r²SCAN predicts that CaHf₂N₃ (space group C2/m, No. 12) has a smallest principal plasma frequency ħω_p of 4.99 eV, an ωp,mid/ωp,max (principal values) of 0.96, an integrated solar absorptance A_sol of an optically flat surface of 44 %, a visible light transmission (VLT) at 200 nm film thickness of 18 %, a plasmonic FOM (−Re ε/Im ε) at 555 nm of 0.00 and a R(555 nm) of 4 %. r²SCAN predicts that Sc₆Ni₂Cd (space group Immm, No. 71) (wavelength: 267, thickness: 10) has a smallest principal plasma frequency ħω_p of 1.26 eV, an ωp,mid/ωp,max (principal values) of 1, a R(267 nm) of 42 %, a plasmonic FOM (−Re ε/Im ε) at 267 nm of 0.376, a CIELAB lightness of 76 and a redness (a*) of 3. r²SCAN predicts that CaHf3N4 (space group Pm-3m) has a smallest principal plasma frequency ħω_p of 6.53 eV, an ωp,mid/ωp,max (principal values) of 1, an integrated solar absorptance A_sol of an optically flat surface of 33 %, a visible light transmission (VLT) at 10 nm film thickness of 84 %, a plasmonic FOM (−Re ε/Im ε) at 633 nm of 2.50 and a R(633 nm) of 76 %. r²SCAN gives Li2Cu4GeSi (space group P4/mmm) a smallest principal plasma frequency ħω_p of 7.15 eV, an ωp,mid/ωp,max (principal values) of 1, an integrated solar absorptance A_sol of an optically flat surface of 29 %, a visible light transmission (VLT) at 10 nm film thickness of 72 %, a plasmonic FOM (−Re ε/Im ε) at 633 nm of 2.42 and a R(633 nm) of 72 %. r²SCAN gives CaYCu₃ (space group Cmcm, No. 63) (wavelength: 633, thickness: 10) a smallest principal plasma frequency ħω_p of 3.90 eV, an ωp,mid/ωp,max (principal values) of 0.84, a R(633 nm) of 73 %, a plasmonic FOM (−Re ε/Im ε) at 633 nm of 1.27, a CIELAB lightness of 84 and a redness (a*) of 4. GGA-PBEsol gives ordered Ta₀.₅Nb₀.₅C (space group R3̄m, No. 166) (wavelength: 555, thickness: 200) a smallest principal plasma frequency ħω_p of 6.93 eV, an ωp,mid/ωp,max (principal values) of 1, a R(555 nm) of 45 %, a plasmonic FOM (−Re ε/Im ε) at 555 nm of 0.19, a CIELAB lightness of 73 and a redness (a*) of 4. GGA-PBEsol gives La2BiO2 (space group I4/mmm) (wavelength: 633, thickness: 10) a smallest principal plasma frequency ħω_p of 0.18 eV, an ωp,mid/ωp,max (principal values) of 1, an optical transmission window width above the lowest-energy plasmon of 0.32 eV, a R(633 nm) of 11 %, a plasmonic FOM (−Re ε/Im ε) at 633 nm of 0.00 and a CIELAB lightness of 49. r²SCAN gives MgAl₂Zr₆N₉ (space group R3m, No. 160) a smallest principal plasma frequency ħω_p of 0.10 eV, an ωp,mid/ωp,max (principal values) of 1, an integrated solar absorptance A_sol of an optically flat surface of 27 %, a visible light transmission (VLT) at 200 nm film thickness of 1 %, a plasmonic FOM (−Re ε/Im ε) at 555 nm of 3.46 and a R(555 nm) of 78 %. r²SCAN predicts that Rb₄K₂O (space group I4/mmm, No. 139) has a smallest principal plasma frequency ħω_p of 2.43 eV, an ωp,mid/ωp,max (principal values) of 1, an integrated solar absorptance A_sol of an optically flat surface of 32 %, a visible light transmission (VLT) at 10 nm film thickness of 93 %, a plasmonic FOM (−Re ε/Im ε) at 633 nm of 2.39 and a R(633 nm) of 69 %. r²SCAN gives Na4Bi3 (space group Immm) a smallest principal plasma frequency ħω_p of 2.78 eV, an ωp,mid/ωp,max (principal values) of 0.39, an integrated solar absorptance A_sol of an optically flat surface of 40 %, a plasmonic FOM (−Re ε/Im ε) at 633 nm of 0.10 and a R(633 nm) of 57 %.